| Crystal | Symmetry | Case | Theory | Remark | γ_surf [J m⁻²] |
|---|---|---|---|---|---|
| AlCo2Si | Fm-3m | (110) surface plane, AlCo2Si termination above AlCo2Si | r²SCAN | - | 1.9 |
| columbite-type magnesium niobate | - | (211) surface plane | r²SCAN | - | 1.1 |
| CoFe3Ti4 | R-3m | (01-12) surface plane | r²SCAN | - | 2.5 |
| tin monoselenide | I4/mmm | (110) surface plane, slab thickness = 9.1 Å | GGA-PBEsol | - | 0.3 |
| scandium monotelluride | P63/mmc | (10-11) surface plane | r²SCAN | - | 0.7 |
| Au7Rb3 | Cmmm | (110) surface plane, a half-occupied layer of RbAu termination above Rb | r²SCAN | - | 0.4 |
| titanium orthosilicate | Cmcm | (112) surface plane | r²SCAN | - | 0.6 |
| Pd2Sb2Sr | P4/nmm | (201) surface plane | r²SCAN | - | 0.8 |
| orthorhombic samarium aluminate | - | (100) surface plane | r²SCAN | - | 1.7 |
| Cu2Se2SiTe2Zn | Fmm2 | (111) surface plane | r2SCAN+rVV10 | - | 0.5 |
| fluorite-type PtSn2 | - | (331) surface plane | r²SCAN | - | 0.7 |
| (H3O)LiSO4 | Pna21 | (110) surface | r²SCAN | - | 0.2 |
| MgPdSm | P-62m | (10-10) surface plane, Sm termination above Pd | r²SCAN | - | 1.2 |
| 10H-zinc sulphide | - | (11-21) surface plane | r²SCAN | - | 0.6 |
| calcium metaborate(II) | - | (010) surface plane | r²SCAN | - | 0.4 |
| Al2GdGe2 | P-3m1 | (0001) surface plane | r²SCAN | - | 0.8 |
| CaP4Th3 | Cmmm | (201) surface plane | r2SCAN+rVV10 | - | 1.0 |
| AgRhS2 | R3m | (10-14) surface plane | r²SCAN | may be polar | 0.6 |
| chalcopyrite GeSb2Zn | I-42d | (101) surface plane | r²SCAN | may be polar | 0.6 |
| B3CoNbW2 | Cmcm | (130) surface plane | r²SCAN | - | 3.3 |
| Ca2O6SmTa | P21 | (100) surface plane | r²SCAN | - | 1.3 |
| Ge11HgTa18 | C2 | (001) surface plane | r²SCAN | - | 1.7 |
| fluorite-type In2Pt | - | (110) surface plane | r²SCAN | - | 1.0 |
| AgF6Mn | P-1 | (010) surface plane | r²SCAN | - | 0.2 |
| barium tellurate | P21/c | (100) surface plane, O termination above Ba | r²SCAN | - | 0.7 |
| As4O12Si3 | R3c | (10-14) surface plane | r2SCAN+rVV10 | - | 0.5 |
| ZnMnTi2O6 | R3 | (10-17) surface | r²SCAN | - | 0.9 |
| Fe7W6 μ phase | - | (10-11) surface plane, a half-occupied layer of Fe termination above 2 Fe | r²SCAN | - | 3.1 |
| ordered Sb2Se0.75S2.25 | P-1 | (011) surface plane, 2 S termination above Se | r2SCAN+rVV10 | - | 0.3 |
| YNi2Ge | P63/mmc | (10-10) surface, 10.5 Å film | LDA | doubtful: it includes the strain energy of another functional's geometry | 2.2 |
| Au3La2Pd2 | C2/m | (001) surface plane, slab thickness = 6.7 Å | r²SCAN | - | 1.2 |
| Mo4As3 | C2/m | (20-1) surface | r²SCAN | perhaps lowered by a distortion | 1.3 |